Within DFT-r2SCAN, monoclinic CdK2P2O7 [C2/c] is found to have a specific heat capacity at constant volume c_V (T = 298 K) of 0.582 kJ/(kg K).
tetragonal Al4Pt3NiLa2 [P-4m2] was studied in DFT-r2SCAN, where its ρλ along the worst axis equals 35.3 ×10⁻¹⁶ Ω m².
Within DFT-r2SCAN, Fe4Co2Pt5Ni5 [Amm2] is found to have a lattice constant a of 3.742 Å, a b of 7.497 Å and a cell parameter along the c axis of 14.39 Å.
Within PET-OMat-S (machine-learned potential), Nb2WMoC4 [Cm] is found to have a Voigt–Reuss–Hill shear modulus of 176.1 GPa, a Young's modulus (Voigt–Reuss–Hill average) of 444.4 GPa, an isotropic Poisson ratio (VRH) of 0.262, an aggregate compressional wave velocity V_P of 7.543 km/s, a transverse sound velocity v_t of the polycrystalline aggregate of 4.284 km/s and a Θ_D (elastic) of 635.4 K.
monoclinic CaSeO4·2H2O [C2/c] was studied in DFT-HSE06, where its clamped-ion dielectric permittivity ε(∞) equals 2.48, its index of refraction (n) equals 1.57, its birefringence magnitude equals 0.025, its reflectivity below the band gap equals 0.050 and its electronic polarizability α_e equals 10.1 Å³ per formula unit.
rhombohedral OsCsBr6 [R-3m] was studied in rVV10+SOC, where its computed band gap E_g equals 0.23 eV.
rhombohedral PbLi2GeCl6 [R3] was studied in r2SCAN+rVV10, where its energy offset between the first and second valence bands equals 0.41 eV.
monoclinic AlCsPo2 [C2/c] was studied in r2SCAN+rVV10, where its electron effective mass m_e* at 8° from the (001) normal equals 0.43 m_0, its electron mass 8° off the a-axis equals 0.61 m_0 and its electron effective mass along [010] equals 1.4 m_0.